r2SCAN run on ferroelectric orthorhombic HfO2, H-vacancy pair (H_i–V_Hf) (remark: v_Hf(-4) may not be converged; v_Hf can rearrange into a lower defect) finished: binding energy of the complex (V_Hf^4- + H_i^1+ ⇌ (V_Hf–H_i)^3-, positive means attraction) = 2.43 eV
r2SCAN run on HfZrO4 (Pc, #7), vacancy-vacancy pair (V_O–V_O), compositionally ordered alloy finished: binding energy of the complex (V_O^2+ + V_O^2+ ⇌ (V_O–V_O)^4+, positive means attraction) = -0.11 eV, binding energy of the complex (V_O^1+ + V_O^1+ ⇌ (V_O–V_O)^2+, positive means attraction) = -0.02 eV, binding energy of the complex (V_O^0 + V_O^1+ ⇌ (V_O–V_O)^1+, positive means attraction) = 0.07 eV, binding energy of the complex (V_O^0 + V_O^0 ⇌ (V_O–V_O)^0, positive means attraction) = 0.01 eV, binding energy of the complex (V_O^1- + V_O^1- ⇌ (V_O–V_O)^2-, positive means attraction) = 0.26 eV, binding energy of the complex (V_O^2- + V_O^2- ⇌ (V_O–V_O)^4-, positive means attraction) = 0.31 eV
PBE0 run on monoclinic ZrO2 (P21/c), Cl on O's site next to Ta on Zr's site (remark: the host may rearrange around Cl_O(+3)) finished: binding energy of the complex (Cl_O^3+ + Ta_Zr^1+ ⇌ (Cl_O–Ta_Zr)^4+, positive means attraction) = -0.55 eV